Computed values

With r2SCAN+rVV10, we obtain for BaThAu4 (space group P6/mmm, hexagonal) a magnetization M of 0.0 μB per atom.
Calculations on PtCu2Al (space group Fm-3m) with MACE-MPA-0 (machine-learned potential) (remark: doubtful: the cell is unstable against strain in DFT) yield a c11 of 132.9 GPa, a c12 of 171.8 GPa and a c44 of 84.02 GPa.